At the PBE+D3 level, γ-Ge₃N₄ (No. 227) shows a unit cell volume (56 atoms) of 562.8 Å³ and a volume per atom of 10.05 Å³.
At the r2SCAN+rVV10 level, C₁₂H₁₆ClCuN₄O₅ (No. 2) shows a unit cell volume (Z = 2) of 760.5 Å³ and a volume per atom of 9.750 Å³.
According to DFT (r2SCAN), InNbO₃ (No. 221) has a unit cell volume (Z = 1) of 65.90 Å³.
At the PET-OMat-S (machine-learned potential) level, Mg₃CoAu₂ (No. 123) shows a unit cell volume of 99.57 Å³ and a number of atoms in the cell of 6.
At the HISS level, Cu₂HgSnTeSe₃ (No. 8) shows a unit cell volume of 413.9 Å³ and a number of atoms in the cell of 16.
At the DFT (r2SCAN) level, La₄Al₃O₁₀ (No. 139) shows a unit cell volume (34 atoms) of 396.1 Å³ and a volume per atom of 11.65 Å³.
According to CHGNet 0.3.0 (machine-learned potential), hexagonal close-packed La has a unit cell volume of 75.45 Å³ and a number of atoms in the cell of 2.
At the r2SCAN+rVV10 level, Ga2Se5 (C2) shows a unit cell volume of 352.8 Å³ and a number of atoms in the cell of 14.
At the DFT (r2SCAN) level, TiMoO2(PO4)2 (P4/n) shows a unit cell volume of 330.1 Å³ and a number of atoms in the cell of 28.
According to DFT (r2SCAN), Co₂Pt (No. 63) has a unit cell volume of 149.2 Å³ and a number of formula units Z of 4.
At the DFT (r2SCAN) level, LaHCl (P4/nmm) shows a unit cell volume of 116.5 Å³ and a number of atoms in the cell of 6.
At the MACE-MPA-0 (machine-learned potential) level, Fe₂CoNiB₄ (No. 6) shows a unit cell volume of 125.0 Å³, a number of formula units Z of 2 and a volume per atom of 7.815 Å³.
At the DFT-PBEsol level, Cd₂AlIn₃Se₈ (No. 166) shows a unit cell volume (hexagonal axes) of 1063 Å³, a number of formula units Z of 3 and a volume per atom of 25.32 Å³.
According to MACE-MPA-0+D3(BJ) (machine-learned potential), Ba₄ZrSn₂RuO₁₂ (No. 166) has a unit cell volume (hexagonal axes, Z = 3) of 906.9 Å³ and a volume per atom of 15.11 Å³.
At the DFT-PBEsol level, B2Al4P5As (P3m1) shows a unit cell volume of 213.6 Å³ and a number of formula units Z of 1.
At the PBEsol+U level, Sr₂ZrTiO₆ (No. 25) shows a unit cell volume of 131.8 Å³ and a number of formula units Z of 1.